- FrCOF3 [P21/c]: r²SCAN unit cell volume 465.4 Å³, number of atoms in the cell 24
- Al₃Ga₄Zn₃Ge₃N₁₃ [C222₁, orthorhombic]: r²SCAN unit cell volume (104 atoms) 1156 Å³, volume per atom 11.12 Å³
- LaCm₃O₆ [P3m1, trigonal]: r²SCAN unit cell volume (10 atoms) 153.7 Å³
- NbSi [Cmmm, orthorhombic]: MACE-MPA-0 (machine-learned potential) unit cell volume 63.24 Å³, number of formula units Z 2
- Cu₄WHf [F4̄3m, cubic]: GGA-PBEsol unit cell volume 320.9 Å³, number of formula units Z 4, volume per atom 13.37 Å³
- SrBa₃C₆ [P2₁, monoclinic]: r2SCAN+rVV10 unit cell volume 444.6 Å³, number of formula units Z 2
- Pb₃P₄ [P4̄3m, cubic]: LDA unit cell volume 166.5 Å³, number of atoms in the cell 7, volume per atom 23.79 Å³
- NiMnCo₄Fe₆ [C2/m, monoclinic]: PET-OMat-S (machine-learned potential) unit cell volume 273.2 Å³, number of formula units Z 2
- fluorite titania: r²SCAN unit cell volume (Z = 4) 110.8 Å³, volume per atom 9.230 Å³
- AgAu₂Mo [P4/mmm, tetragonal]: r²SCAN unit cell volume (Z = 1) 66.87 Å³
- 1T-titanium diselenide: r2SCAN+rVV10 unit cell volume (Z = 1) 66.31 Å³
- Ba8Au2O [C2/m]: r2SCAN+rVV10 unit cell volume (Z = 2) 977.5 Å³